First-principles data

## triclinic NaCa3MgFeSi4O14 (P1, #1)
r2SCAN+U, with HSE06's ε∞ results
highest longitudinal piezoelectric g constant: 126.1 mV m/N
max. harvester FoM e31,f²/ε: 5.0 GPa